Calculated properties

Au10Mg (space group C2/m, #12) was studied in DFT-r2SCAN, where its number of electrons in occupied 5d states per Au atom equals 9.8 and its E_F-referenced center of mass of the occupied Au 5d partial DOS equals -4.41 eV.
N2WZn (space group R3m, #160) was studied in DFT-r2SCAN, where its E_f equals -0.4 eV atom⁻¹.
GeInSbSe (space group P3m1, #156) was studied in BEEF-vdW (remark: without LO-TO splitting), where its ω_max(Γ) equals 242 cm⁻¹.
Within DFT-r2SCAN, PPt6Y2 (space group R-3m, #166) is found to have a Drude plasma energy ħΩ_p of 4.50 eV, a Fermi velocity v_F (rms) of 6.95 ×10⁵ m/s, a resistivity–mean free path product (ρλ) of 17.8 ×10⁻¹⁶ Ω m², a lowest plasma frequency ω_p of 3.93 eV, an ω_p,max of 5.47 eV and a product of resistivity and electron mean free path along the most favourable axis of 12.7 ×10⁻¹⁶ Ω m².
Within DFT-r2SCAN, Ru6Sc5Sn (space group Cmmm, #65) is found to have a wavelength of the reflectance dip of 680 nm and a minimum reflectance of the dip of 33 %.
Within DFT-r2SCAN, Hf3Rh2Pd2 (space group C2/m) is found to have a hafnium 5d density of states at the Fermi energy per eV per hafnium atom of 0.56, a rhodium 4d density of states at the Fermi energy per eV per rhodium atom of 0.32 and a palladium 4d density of states at the Fermi energy per eV per palladium atom of 0.15.
The Mössbauer hyperfine parameters of 189Os in F6LiOs (space group R-3, #148) was studied in DFT-r2SCAN, where its osmium isomer shift δ_IS (rel. to Ir-189 source) equals 0.25 mm/s.
Se10Ti4Zr (space group P-3m1, #164) was studied in HSE06+D3(BJ) (remark: doubtful), where its computed E_g (direct) equals 0.739 eV.
Ba4O12Ru3Ta (space group R-3m, #166) was studied in DFT-r2SCAN, where its CBM effective mass equals 6.70 m0.
MnS6Ti2 (space group P-3m1, #164) was studied in r2SCAN+rVV10, where its magnetic moment per atom equals 0.3 μB per atom.
Within DFT-r2SCAN, AuPd4 (100) (space group I4/m, #87) is found to have a workfunction of 4.9 eV.
titanium(IV) oxide (TiO2) (space group C2/m, #12) was studied in DFT-r2SCAN, where its G-modulus equals 54 GPa and its tensile modulus equals 142 GPa. In the lab, TiO2 (rutile, P42/mnm) shows a shear modulus of 111 GPa and a Young's modulus of 284.2 GPa (polycrystal, 298 K).
LaInS2 (space group P63/mmc) was studied in r2SCAN+rVV10, where its K_0 equals 44 GPa.
CdHfK2Se4 (space group P2/m, #10) was studied in r2SCAN+rVV10, where its energy separation between the two highest valence bands equals 0.76 eV.
Within HSE06 + SOC, defect chalcopyrite cadmium indium telluride (space group I-4, #82) is found to have an intrinsic S at T = 900 K (DOS scattering model) of -757 μV K⁻¹.
BaS3Sn (space group Pnma, #62) was studied in DFT-HSE06, where its computed minimum vertical gap between the valence and conduction bands equals 2.01 eV, its mass density equals 4.73 g/cm3 and its decomposition energy (negative if stable) equals 24 meV per atom. When BaS3Sn (monoclinic) is measured, the density is 4.14 g/cm³ (experimental).
Within DFT-r2SCAN, LaMg2Sr (space group P4/mmm, #123) is found to have a strontium electric field gradient (V_zz) of 2.73 ×10²¹ V/m², a strontium electric field gradient (EFG) asymmetry parameter of 0.00, a size of the Sr NMR quadrupolar coupling C_Q of 20.1 MHz, a highest zero-field quadrupole resonance frequency of the Sr nuclei of 3.36 MHz, a lanthanum electric field gradient (V_zz) of -3.05 ×10²¹ V/m² and a lanthanum electric field gradient (EFG) asymmetry parameter of 0.00.
Within r2SCAN with hybrid band edges, a Pr0.6Zr0.4O1.03N0.44/4H-SiC stack (remark: a learned potential made the glass; 4f levels left out) is found to have a hole injection barrier of 0.736 eV.
Within r2SCAN+rVV10, As4Se8Si (space group P-1, #2) is found to have a mass density of 4.38 g/cm3, a decomposition energy (negative if stable) of 44 meV per atom and a cohesive energy (E_coh) of 3.15 eV atom⁻¹.
molybdenum diphosphide (010) [Cmc21] grown on YAg(100) [Pm-3m] was studied in r2SCAN+rVV10, where its work of separation per unit area equals 3.13 J m⁻², its smallest cross-interface atomic separation equals 2.61 Å and its Φ(MoP2) − Φ(YAg) equals 1.65 eV.
Au3Bi4La3 (space group I-43d, #220) (external pressure of 1 GPa) was studied in DFT-HSE06, where its unit-cell parameter a equals 10.31 Å, its mass density equals 11.17 g/cm3, its average nearest-neighbor distance ⟨d_NN⟩ equals 2.977 Å, its shortest Au nearest-neighbour distance equals 2.900 Å, its maximum distance from Au to its first-shell neighbors equals 3.157 Å and its relative volume variation equals -1.280 %.
Within DFT-r2SCAN, CuGa2SiSr (space group Imm2, #44) is found to have a Drude plasma energy ħΩ_p of 4.60 eV, a Fermi velocity v_F (rms) of 8.39 ×10⁵ m/s, a resistivity–mean free path product (ρλ) of 20.4 ×10⁻¹⁶ Ω m², a lowest plasma frequency ω_p of 3.23 eV, an ω_p,max of 5.39 eV and a product of resistivity and electron mean free path along the most favourable axis of 14.9 ×10⁻¹⁶ Ω m².
Within DFT-r2SCAN, VZn4Zr (space group F-43m, #216) is found to have a closest Zn–Zn contact distance of 2.53 Å, a d_NN(V–Zn) of 2.97 Å and a d_NN(Zr–Zn) of 2.97 Å.
Within r2SCAN+rVV10, gamma-selenious anhydride is found to have a d_NN(Se–O) of 1.62 Å.